Q: What does PBE give for MnRhPd₄ (Pnma)?
A: The net magnetic moment is 0.00 μB/formula unit.

Q: What does GAM give for CrNiF6 (R-3)?
A: The M_tot is 0.00 μB per formula unit.

Q: What does r2SCAN give for Lu₃IrO₆ (R-3)?
A: The net magnetisation per formula unit is 0.00 Bohr magnetons.

Q: What does r2SCAN0 give for berthierite (FeSb2S4) (Pnma) (remark: in its own antiferromagnetic order)?
A: The magnetic moment is 0.00 μB/formula unit.

Q: What does r2SCAN+rVV10 give for NaLa₃I₄ (P-3m1)?
A: The magnetic moment per formula unit is 0.00 μB.

Q: What does r2SCAN give for Pd2AgHg (I4/mmm)?
A: The net magnetic moment is 0.00 μB per formula unit.

Task: estimate the r2SCAN result for FeNiPd (I4mm).
Answer: total spin moment per formula unit 4.12 μB

Task: estimate the PBEsol result for Ba₂Eu₂InGa₃Al₄ (I4mm) (remark: another spin order may be lower).
Answer: total magnetic moment 14.02 μB/formula unit

Q: What does r2SCAN+U give for Ba₂FeReO₆ (I4/mmm)?
A: The net magnetic moment is 3.0 μB per formula unit.

Task: estimate the r2SCAN+rVV10 result for CuGeAsTe (Pmn21).
Answer: M_tot 0.00 μB per formula unit

Task: estimate the r2SCAN result for protactinium(IV) bromide (I4₁/amd) (remark: other calculations of this phase find no net moment).
Answer: net moment per formula unit 1.0 μB

Q: What does r2SCAN give for GdCrRuB₆ (Imm2)?
A: The total spin moment is 5.56 μB/formula unit.

Q: What does PBEsol give for TiNi₃P₂ (Pmn2₁)?
A: The magnetic moment per formula unit is 0.00 μB.

Task: estimate the r2SCAN result for Ba₈EuB₆N₁₂ (Pm-3m).
Answer: total spin moment per formula unit 7.00 μB

Q: What does r2SCAN+U give for brannerite-type copper(II) metavanadate (C2/m)?
A: The total magnetic moment is 0.00 μB/formula unit.

Q: What does HSE06 give for low cristobalite (silicon(IV) oxide)?
A: The net magnetic moment is 0.00 μB/formula unit.

Q: What does r2SCAN+rVV10 give for CuPtMo₂S₆ (C2/m) (remark: the magnetic order is undecided)?
A: The total spin moment is 0.00 μB per formula unit.

Q: What does r2SCAN give for pyrochlore lutetium stannate?
A: The total magnetic moment is 0.00 μB/formula unit.

Task: estimate the r2SCAN result for MnPdAu (I4mm).
Answer: total spin moment 0.00 μB per formula unit

Q: What does r2SCAN+rVV10 give for YbMg₂Sb₂ (P-3m1)?
A: The magnetic moment is 0.00 μB per formula unit.

Q: What does r2SCAN give for V2AsO5 (I41/amd) (remark: another spin order may be lower)?
A: The net magnetic moment is 5.00 μB/formula unit.

Task: estimate the r2SCAN+rVV10 result for Sc₂BC₂ (I4/mmm).
Answer: total spin moment 0.00 μB per formula unit

Q: What does r2SCAN+rVV10 give for Tl₂HgI₄ (Ama2)?
A: The net magnetic moment is 0.00 μB/formula unit.

Q: What does r2SCAN give for Sr₃Lu(PO₄)₃ (R3c)?
A: The net magnetic moment is 0.00 μB/formula unit.